RbAuO2 (space group Cmcm) by revTPSS (remark: doubtful: it includes the strain energy of another functional's geometry) -> formation energy from the elements -0.75 eV atom⁻¹
Ba$_{2}$SrInGaSn$_{2}$ (space group No. 1) by MACE-MPA-0 (machine-learned potential) -> formation energy from the elements -0.57 eV atom⁻¹
C$_{30}$H$_{30}$N$_{8}$O$_{6}$ (space group No. 2) by r2SCAN+rVV10 -> formation energy from the elements -0.17 eV atom⁻¹
Ti3AlCN (space group P-3m1) by WC (remark: doubtful: it includes the strain energy of another functional's geometry) -> formation energy from the elements -1.15 eV atom⁻¹
MgTiAu6 (space group C2/m) by r2SCAN -> formation energy from the elements -0.36 eV atom⁻¹
LaRh$_{2}$AsP (space group No. 107) by PBEsol -> formation energy from the elements -1.04 eV atom⁻¹
pyrochlore La2Ti2O7 (space group Fd-3m) by r2SCAN+U -> formation energy from the elements -3.61 eV atom⁻¹
NaUO$_{2}$(CO$_{3}$) (space group No. 31) by r2SCAN+U -> formation energy from the elements -2.52 eV atom⁻¹
thallium silver magnesium fluoride TlAgMgF$_{6}$ (space group No. 102) by r2SCAN -> formation energy from the elements -2.40 eV atom⁻¹
yttrium silver antimonide YAgSb$_{2}$ (space group No. 129) by optB86b-vdW -> formation energy from the elements -0.65 eV atom⁻¹
rubidium uranium gold telluride RbUAuTe$_{3}$ (space group No. 63) by HSE06 (remark: doubtful: it includes the strain energy of another functional's geometry) -> formation energy from the elements -1.07 eV atom⁻¹
LiPrGe (space group P4/nmm) by r2SCAN -> formation energy from the elements -0.76 eV atom⁻¹
magnesium vanadium oxide MgVO$_{2}$ (space group No. 227) by r2SCAN+U -> formation energy from the elements -2.59 eV atom⁻¹
calcium zirconium molybdenum oxide Ca$_{2}$ZrMoO$_{6}$ (space group No. 14) by r2SCAN+U -> formation energy from the elements -3.15 eV atom⁻¹
ordered InAs$_{0.5}$P$_{0.5}$ (space group No. 122) by HSE06 -> formation energy from the elements -0.34 eV atom⁻¹
GdFeSb3 (space group Pbcm) by r2SCAN -> formation energy from the elements -0.48 eV atom⁻¹
potassium bismuth titanium oxide KBiTi$_{2}$O$_{6}$ (space group No. 25) by r2SCAN -> formation energy from the elements -2.68 eV atom⁻¹
Zr$_{4}$BN$_{3}$ (space group No. 221) by r2SCAN -> formation energy from the elements -1.67 eV atom⁻¹
Ca$_{4}$BiTe$_{2}$Br (space group No. 67) by PBEsol -> formation energy from the elements -1.50 eV atom⁻¹
C$_{4}$H$_{9}$As$_{7}$ (space group No. 11) by r2SCAN+D3(BJ) (remark: doubtful: it includes the strain energy of another functional's geometry) -> formation energy from the elements 0.27 eV atom⁻¹
copper tungsten selenide Cu$_{3}$WSe$_{5}$ (space group No. 147) by r2SCAN+rVV10 -> formation energy from the elements -0.32 eV atom⁻¹
K$_{2}$Cu$_{3}$S$_{2}$Cl (space group No. 166) by r2SCAN+rVV10 -> formation energy from the elements -0.97 eV atom⁻¹
Na2LiCuO2 (space group P42/mnm) by r2SCAN -> formation energy from the elements -1.36 eV atom⁻¹
Cu2Mn3Sn(PO4)6 (space group P1) by r2SCAN+U -> formation energy from the elements -2.11 eV atom⁻¹